Simulation summary

We ran SG4 on TiVMoRu intermetallic (space group #216) and found that its DOS near E$_{F}$ (about ±0.2 eV) is 0.719 states/eV per atom, its mean magnitude of the group velocity on the Fermi surface is 4.354 10⁵ m/s, its VRH shear modulus G is 101.5 GPa, its E$_{Hill}$ is 266.2 GPa, its elastic tensor component C$_{11}$ is 421.5 GPa and its elastic tensor component C$_{12}$ is 142.7 GPa.
We ran GGA-PBEsol on PrAgAl$_{3}$ intermetallic (space group #107) (remark: doubtful) and found that its DOS near E$_{F}$ (about ±0.2 eV) is 1.782 states/eV per atom.
We ran DFT-LDA on Sr$_{2}$AgAl intermetallic (space group #11) and found that its DOS near E$_{F}$ (about ±0.2 eV) is 0.732 states/eV per atom.
We ran SCAN on HfS$_{2}$SnTe$_{2}$ (space group #156) and found that its DOS near E$_{F}$ (about ±0.2 eV) is 0.209 states/eV per atom.
When the titanium vanadium silicide Ti$_{2}$VSi$_{2}$ (space group #127) (uniaxially strained by -1% along [110]) is calculated with HSE, the DOS near E$_{F}$ (about ±0.2 eV) is 0.338 states/eV per atom, the total energy per atom referenced to zero strain is 1.320 meV atom⁻¹ and the longitudinal stress in uniaxial tension (+) or compression (−) is -3.002 GPa.
We ran r²SCAN+SOC on a (110)-oriented surface of VPt$_{3}$Zn$_{2}$ intermetallic (space group #123) (7.8 Å thick film) and found that its DOS near E$_{F}$ (about ±0.2 eV) is 0.667 states/eV per atom.
We ran r²SCAN on a (110)-oriented surface of Mo$_{2}$RuCu intermetallic (space group #99) (6.7 Å thick film) and found that its DOS near E$_{F}$ (about ±0.2 eV) is 1.077 states/eV per atom.
We ran MS-B86bl on the cadmium tin arsenide CdSnAs$_{2}$ (space group #8) (using the HgSnAs$_{2}$ cell parameters) and found that its DOS near E$_{F}$ (about ±0.2 eV) is 0.163 states/eV per atom and its mean magnitude of the group velocity on the Fermi surface is 3.495 10⁵ m/s.
When C$_{5}$Si$_{4}$V (space group #160) is calculated with EV93, the DOS near E$_{F}$ (about ±0.2 eV) is 0.166 states/eV per atom, the DOS spin polarization near E$_{F}$ is 0.24 % and the highest spin magnetic moment among all atomic sites is 0.683 μB.
When the zirconium silicide Zr$_{2}$Si (space group #189) is calculated with LAK, the DOS near E$_{F}$ (about ±0.2 eV) is 0.549 states/eV per atom.
We ran r²SCAN on Pd2Zn3 (space group R-3m) and found that its DOS near E$_{F}$ (about ±0.2 eV) is 0.196 states/eV per atom.
When CaLaSeTe (space group #160) is calculated with TPSS, the DOS near E$_{F}$ (about ±0.2 eV) is 0.456 states/eV per atom and the mean magnitude of the group velocity on the Fermi surface is 4.996 10⁵ m/s.